DFT results

crystal & symmetry & theory & m*$_{DOS}$,e (HSE06) [m_0] \\
\hline
ZnGa2GeN4 & I-42m & HSE06 with spin-orbit coupling where it matters, at 300 K & 0.20 \\